First-principles data

At the PBEsol level, Ga2ScAlO6 in P4/mmm shows a cell volume V (10 atoms) of 113.9 Å³. At the PBEsol level, CaMg3S4 in Pm-3m shows a cell volume V of 150.4 Å³ and a number of formula units Z of 1.